First-principles data

At the MACE-MPA-0 (machine-learned potential) level, a neutral native arsenic interstitial (Asᵢ) in La₂Pd₄GeAs₃ (P4̄m2) (30-atom host supercell, chemical potentials taken from the elemental phases) shows a formation energy E_f of 2.0 eV.
At the MS-B86bl level, a neutral antimony vacancy defect (Vac_Sb) in Sc₅Si₂Sb (Fmmm) (32-atom host supercell, chemical potentials taken from the elemental phases) (remark: doubtful: it includes the strain energy of another functional's geometry) shows a formation energy E_f of 4.1 eV.
At the r2SCAN+D3(BJ)-ATM level, a neutral bismuth vacancy defect (Vac_Bi) (5-fold site) in Hf₂GaBi₃ (P4̄m2) (24-atom host supercell, chemical potentials taken from the elemental phases) shows a formation energy E_f of 2.6 eV.
At the vdW-DF level, a neutral In-on-Sc antisite (site 1 of 4) in Sc4InAl2N7 (Cm) (42-atom cell, from the pure elements) (remark: doubtful: it includes the strain energy of another functional's geometry) shows a formation energy E_f of 5.5 eV.
At the r2SCAN meta-GGA level, a neutral europium vacancy defect (Vac_Eu) in EuRh₂P₂ (I4/mmm) (Eu-rich chemical potentials) shows a formation energy E_f of 3.3 eV.
At the r2SCAN meta-GGA level, a neutral phosphorus vacancy defect (Vac_P) (site 1 of 3) in In₅GaP₃As₃ (Pm) (24-atom host supercell, chemical potentials taken from the elemental phases) shows a formation energy E_f of 2.7 eV.
According to r2SCAN+D4, a neutral phosphorus-on-arsenic antisite (P_As) in InAl₃P₃As (Pmm2) (64-atom host supercell, chemical potentials taken from the elemental phases) has a formation energy E_f of -0.2 eV.
According to rev-vdW-DF2, a neutral niobium vacancy defect (Vac_Nb) in K₂NbCl₆ (P4/mnc) (36-atom host supercell, chemical potentials taken from the elemental phases) (remark: doubtful: it includes the strain energy of another functional's geometry) has a formation energy E_f of 5.2 eV.
At the PET-MAD-S 1.6 (machine-learned potential) level, a neutral gallium-on-scandium antisite (Ga_Sc) (next to 4 Ga, 1 Pd and 3 Rh) in Sc₄RhPdGa₂ (R3̄m) (32-atom host supercell, chemical potentials taken from the elemental phases) shows a formation energy E_f of 1.0 eV.
At the HSE06 hybrid DFT level, neutral interstitial hydrogen (Hᵢ) in YAg₆Al₄ (P6̄m2) (33-atom host supercell, chemical potentials taken from the elemental phases) (remark: doubtful: it includes the strain energy of another functional's geometry) shows a formation energy E_f of 0.5 eV.
At the r2SCAN+rVV10+SOC level, a neutral native silicon interstitial (Siᵢ) in ZrTiCu₂Si₄ (P4mm) (32-atom host supercell, chemical potentials taken from the elemental phases) (remark: doubtful: it includes the strain energy of another functional's geometry) shows a formation energy E_f of 0.9 eV.
According to SCAN, a neutral indium vacancy defect (Vac_In) in In₂TeS₄ (I4/m) (28-atom host supercell, chemical potentials taken from the elemental phases) (remark: doubtful: it includes the strain energy of another functional's geometry) has a formation energy E_f of 3.9 eV.
According to DFT-LDA, a neutral yttrium vacancy defect (Vac_Y) in YCu₃O₄ (Pm3̄n) (32-atom host supercell, chemical potentials taken from the elemental phases) (remark: doubtful: it includes the strain energy of another functional's geometry) has a formation energy E_f of 8.3 eV.
At the r2SCAN meta-GGA level, a neutral zirconium vacancy defect (Vac_Zr) in Zr₃Ta₂C₅ (R3̄m) (Wyckoff 3a, (x, y, z) = (0, 0, 0), Zr-rich chemical potentials) shows a formation energy E_f of 6.1 eV.
According to r2SCAN+SOC, a neutral scandium-on-bismuth antisite (Sc_Bi) in Sc₂Cu₂Bi (P4/mbm) (30-atom host supercell, chemical potentials taken from the elemental phases) (remark: doubtful: it includes the strain energy of another functional's geometry) has a formation energy E_f of 0.8 eV.
According to MACE-MPA-0 (machine-learned potential), a neutral ruthenium-on-nickel antisite (Ru_Ni) in RuPt₂NiAl₄ (I4/mmm) (32-atom host supercell, chemical potentials taken from the elemental phases) has a formation energy E_f of -0.3 eV.